First-principles data

KNbO7Se2 in #36
functional: r2SCAN+rVV10
energy above hull: 0.0 meV/atom
cohesive energy: 4.76 eV/atom
density: 4.13 g/cm³